Simulation summary

crystal & symmetry & theory & remark & result \\
\hline
rhombohedral GaScN$_{2}$ & R$\bar{3}$m, rhombohedral & GGA-PBEsol & - & unit cell volume (hexagonal axes, 12 atoms) 123.2 Å³ \\
orthorhombic Lu$_{4}$CSeS & Imma, orthorhombic & GGA-PBEsol & - & unit cell volume 592.5 Å³; number of formula units Z 4; volume per atom 21.16 Å³ \\
tetragonal RbFeO$_{2}$ & P4$_{1}$2$_{1}$2, tetragonal & r2SCAN+U & - & volume of the conventional unit cell (Z = 4) 277.3 Å³ \\
rock salt SnSe & - & PBEsol+SOC & - & cell volume 210.2 Å³; number of formula units Z 4; volume per atom 26.28 Å³ \\
tetragonal MgGa$_{2}$GeN$_{4}$ & I$\bar{4}$2m, tetragonal & r2SCAN+rVV10 & - & cell volume (16 atoms) 183.4 Å³ \\
LuN & Fm-3m & rVV10 & - & cell volume (8 atoms) 110.0 Å³ \\
orthorhombic Pb$_{2}$HgSSe$_{2}$ & Cmc2$_{1}$, orthorhombic & GGA-PBEsol & - & unit cell volume (24 atoms) 650.6 Å³ \\
TlOs2O4(PO4) & C2 & r²SCAN & - & volume of the unit cell 982.8 Å³; number of formula units Z 6 \\
trigonal MgBe$_{2}$P$_{2}$ & P$\bar{3}$m1, trigonal & r²SCAN & - & unit cell volume 71.45 Å³; number of atoms in the cell 5 \\
tetragonal TaRu$_{2}$In & P4/mmm, tetragonal & GGA-PBEsol & - & cell volume V 63.38 Å³; number of formula units Z 1 \\
cubic Ba$_{2}$PtCmO$_{6}$ & Fm$\bar{3}$m, cubic & r²SCAN & - & volume of the conventional unit cell 601.6 Å³; number of atoms in the cell 40 \\
rhombohedral KTmS$_{2}$ & R$\bar{3}$m, rhombohedral & PET-OMat-S (machine-learned potential) & - & volume of the unit cell (hexagonal axes, Z = 3) 305.7 Å³ \\
tetragonal LaBiO$_{2}$I$_{2}$ & P4mm, tetragonal & r2SCAN+D3(BJ) & - & unit cell volume 153.1 Å³; number of atoms in the cell 6; volume per atom 25.52 Å³ \\
hexagonal Cd$_{2}$MgS$_{3}$ & P6$_{3}$mc, hexagonal & HSE & - & conventional cell volume 294.7 Å³; number of formula units Z 2 \\
tetragonal Cs$_{2}$YbCl$_{4}$ & I4/mmm, tetragonal & DFT-LDA & - & conventional cell volume 450.2 Å³; number of formula units Z 2 \\
tetragonal Ti$_{2}$Pt$_{2}$SnSi & P$\bar{4}$m2, tetragonal & GGA-PBEsol & - & unit cell volume 107.8 Å³; number of formula units Z 1 \\
monoclinic CrPtPdNi & P2/m, monoclinic & GGA-PBEsol & not the ground state & volume of the conventional unit cell (4 atoms) 53.43 Å³ \\
tetragonal Mn$_{2}$NiAuSb$_{2}$ & I$\bar{4}$2d, tetragonal & r²SCAN & - & volume of the unit cell (Z = 4) 467.5 Å³; volume per atom 19.48 Å³ \\
tetragonal RbNbO$_{3}$ & P4mm, tetragonal & r²SCAN & - & unit-cell volume (5 atoms) 81.05 Å³; volume per atom 16.21 Å³ \\
tetragonal TiNi$_{2}$Zn$_{3}$ & P4/mmm, tetragonal & GGA-PBEsol & - & unit cell volume (6 atoms) 75.50 Å³ \\
monoclinic Sc$_{2}$SnSe$_{3}$S & Cm, monoclinic & GGA-PBEsol & - & unit cell volume (14 atoms) 351.2 Å³ \\
BiScO3 & R3c & GGA-PBEsol & - & volume of the unit cell (hexagonal axes, Z = 6) 404.5 Å³; volume per atom 13.48 Å³ \\
cubic BaPdGe & P2$_{1}$3, cubic & r²SCAN & - & unit cell volume (Z = 4) 315.4 Å³; volume per atom 26.28 Å³ \\
tetragonal SrRhZn & P4/nmm, tetragonal & r²SCAN & - & unit cell volume (6 atoms) 141.5 Å³ \\